DFT results

CeAcPa2O8 (No. 119) was studied in r²SCAN, where its electron effective mass equals 3.70 m_e. ScCuOS (No. 129) was studied in GGA-PBEsol, where its electron effective mass equals 0.41 m_e. Within r²SCAN, RbK2ScV2O8 (No. 164) is found to have an electron effective mass of 1.60 m_e. Fr2ZrBr6 (No. 225) was studied in r2SCAN+rVV10, where its electron effective mass equals 2.10 m_e. Within r2SCAN+rVV10, CaNb2F12 (No. 5) is found to have an electron effective mass of 27.00 m_e. YHfSbO6 (No. 149) was studied in GGA-PBEsol, where its electron effective mass equals 0.46 m_e. CsKPH5 (No. 8) was studied in rev-vdW-DF2 (remark: doubtful), where its electron effective mass equals 0.86 m_e. YCr(BO3)2 (R-3) was studied in r2SCAN+U, where its electron effective mass equals 2.00 m_e. Within GGA-PBEsol, NaIBr6 (No. 2) (remark: doubtful) is found to have an electron effective mass of 1.04 m_e. C6Cl4S4 (No. 14) was studied in r2SCAN+D3(BJ), where its electron effective mass equals 1.48 m_e. Within r2SCAN+rVV10, TlNbOCl4 (No. 61) is found to have an electron effective mass of 3.10 m_e. Cs2Y2ZrS6 (No. 12) was studied in r2SCAN+rVV10, where its electron effective mass equals 0.75 m_e. cadmoselite (CdSe) (uniaxially strained by +2.4% along [1-100], zero transverse strain) was studied in HSE, where its electron effective mass equals 0.11 m_e. Measurements on unstrained CdSe (wurtzite, P63mc) find an electron mass of 0.13 m_e (300 K). Within r2SCAN+rVV10, Li4PrEr3Te8 (R-3m) is found to have an electron effective mass of 0.43 m_e. La2Hf2O5Te2 (I4/mmm) was studied in r2SCAN+rVV10, where its electron effective mass equals 0.55 m_e. TlNaCu2Se2 (No. 164) was studied in r²SCAN, where its electron effective mass equals 0.46 m_e.